DFT results

We ran r2SCAN+rVV10 on SrLaAuSeS2 (Cmcm) and found that its cell volume V is 612.7 Å³ and its number of atoms in the cell is 24.
We ran r²SCAN on ordered TiFeRuGa0.5Al0.5 (P-4m2, #115) and found that its unit cell volume is 107.1 Å³, its number of atoms in the cell is 8 and its volume per atom is 13.39 Å³.